Computed values

Ca3AlO4F (space group I4/mcm), on the lattice of Sr3AlO4F / PBEsol / lowest optical phonon at the zone centre (negative if imaginary): -133.3 cm⁻¹ / mean electronic relative permittivity: 3.487 / long-wavelength refractive index (mean over directions): 1.867 / birefringence (extraordinary less ordinary index): -0.016